r2SCAN+rVV10 predicts that monoclinic NbP2Se7 (C2/m) (NSP calculation) has a heat of formation of -0.30 eV/atom.
r2SCAN meta-GGA gives La2O2Se (I4/mmm) a heat of formation of -3.39 eV/atom.
rVV10 predicts that Mg8Te3Se5 (Cm) has a heat of formation of -1.01 eV/atom.
r2SCAN meta-GGA predicts that orthorhombic Hf2Pd3In (Cmmm) has a heat of formation of -0.64 eV/atom.
DFT (PBEsol) predicts that Mg2VO3 (C2/m) has a heat of formation of -2.39 eV/atom.
SevenNet-0 (machine-learned potential) gives CuSiAsSe (R3m) a heat of formation of -0.19 eV/atom.
PBE0 gives RbHfF5 (P-1) a heat of formation of -3.72 eV/atom.
HSE06 hybrid DFT predicts that cubic K2NaAgF6 (Fm-3m) (remark: doubtful: a missing or small moment may come from starting with too little spin, or none) has a heat of formation of -2.03 eV/atom.